{"formula": "Mg2Cl3Br", "sg": "Pmm2", "xc": "r2SCAN+D3(BJ)", "unit cell volume [Å³]": 161.8, "number of atoms in the cell": 6}